First-principles data

Pb3Ca gate electrode on HfSiO4 by r²SCAN (remark: a learned potential made the glass; this method failed a lab check: effective work function on HfO₂) → metal gate effective work function 3.579 eV
W3Ta on amorphous HfO2 by r²SCAN (remark: a learned potential made the glass; this method failed a lab check: effective work function on HfO₂) → metal gate effective work function 3.81 eV